Simulation summary

With r²SCAN, we obtain for tetragonal La2YAg5 (I4/mmm) an electrons per atom (filled shells, La 5d) of 2.4, a band centre from the Fermi level (filled shells, La 5d) of -1.67 eV, an electrons per atom (filled shells, La 4f) of 0.1, a band centre from the Fermi level (filled shells, La 4f) of -1.83 eV, an electrons per atom (filled shells, Y 4d) of 2.2 and a band centre from the Fermi level (filled shells, Y 4d) of -1.97 eV.
Calculations on triclinic C8H16Cl2N2OPtS (P-1) with r2SCAN+rVV10 yield an electrons per atom (filled shells, C 2p) of 3.0, a band centre from the valence band top (filled shells, C 2p) of -5.18 eV, an electrons per atom (filled shells, O 2p) of 4.8, a band centre from the valence band top (filled shells, O 2p) of -3.67 eV, an electrons per atom (filled shells, S 3p) of 2.4 and a band centre from the valence band top (filled shells, S 3p) of -6.77 eV.
With r²SCAN, we obtain for orthorhombic ThPa2Fe (Cmcm) an electrons per atom (filled shells, Pa 5f) of 1.6, a band centre from the Fermi level (filled shells, Pa 5f) of -1.12 eV, an electrons per atom (filled shells, Fe 3d) of 6.9 and a band centre from the Fermi level (filled shells, Fe 3d) of -2.00 eV.
With r2SCAN+U, we obtain for Ac2CoFeO6 (P4/mmm) an electrons per atom (filled shells, Ac 5f) of 0.4, a band centre from the valence band top (filled shells, Ac 5f) of -2.73 eV, an electrons per atom (filled shells, O 2p) of 4.9 and a band centre from the valence band top (filled shells, O 2p) of -2.63 eV.
Calculations on SrCa2Au2 (Cmc21) with r²SCAN yield an electrons per atom (filled shells, Au 5d) of 9.9 and a band centre from the Fermi level (filled shells, Au 5d) of -4.78 eV.
Calculations on Ba2ThPuS6 (P21/c) with r2SCAN+rVV10 yield an electrons per atom (filled shells, Pu 5f) of 5.0, a band centre from the valence band top (filled shells, Pu 5f) of -1.20 eV, an electrons per atom (filled shells, S 3p) of 4.8 and a band centre from the valence band top (filled shells, S 3p) of -1.63 eV.
With r²SCAN, we obtain for tetragonal Rh5IrZn4 (P4/mmm) an electrons per atom (filled shells, Rh 4d) of 8.6, a band centre from the Fermi level (filled shells, Rh 4d) of -2.34 eV, an electrons per atom (filled shells, Ir 5d) of 7.8, a band centre from the Fermi level (filled shells, Ir 5d) of -3.45 eV, an electrons per atom (filled shells, Zn 3d) of 10 and a band centre from the Fermi level (filled shells, Zn 3d) of -6.92 eV.
Calculations on triclinic Na4Fe3AlO8 (P1) with r2SCAN+U yield an electrons per atom (filled shells, Fe 3d) of 5.7, a band centre from the valence band top (filled shells, Fe 3d) of -4.62 eV, an electrons per atom (filled shells, Al 3p) of 0.7, a band centre from the valence band top (filled shells, Al 3p) of -2.90 eV, an electrons per atom (filled shells, O 2p) of 5.2 and a band centre from the valence band top (filled shells, O 2p) of -2.00 eV.
Calculations on tetragonal CsK2OsO4 (I-4m2) with r²SCAN yield an electrons per atom (filled shells, Cs 5p) of 5.9, a band centre from the valence band top (filled shells, Cs 5p) of -8.28 eV, an electrons per atom (filled shells, K 3p) of 6.0, a band centre from the valence band top (filled shells, K 3p) of -14.23 eV, an electrons per atom (filled shells, Os 5d) of 5.4 and a band centre from the valence band top (filled shells, Os 5d) of -4.63 eV.
With r²SCAN, we obtain for orthorhombic rubidium metaarsenite (RbAsO2) (Pbcm) an electrons per atom (filled shells, Rb 4p) of 6.0, a band centre from the valence band top (filled shells, Rb 4p) of -9.22 eV, an electrons per atom (filled shells, As 4s) of 1.3, a band centre from the valence band top (filled shells, As 4s) of -6.84 eV, an electrons per atom (filled shells, As 4p) of 1.8 and a band centre from the valence band top (filled shells, As 4p) of -3.36 eV.
With r²SCAN, we obtain for orthorhombic TbNiGe (Pnma) an electrons per atom (filled shells, Ge 4p) of 3.2 and a band centre from the Fermi level (filled shells, Ge 4p) of -2.75 eV.
With r²SCAN, we obtain for tetragonal Cs4OsO4 (I4/m) an electrons per atom (filled shells, Cs 5p) of 5.9, a band centre from the valence band top (filled shells, Cs 5p) of -9.54 eV, an electrons per atom (filled shells, Os 5d) of 5.7, a band centre from the valence band top (filled shells, Os 5d) of -3.50 eV, an electrons per atom (filled shells, O 2p) of 5.1 and a band centre from the valence band top (filled shells, O 2p) of -3.37 eV.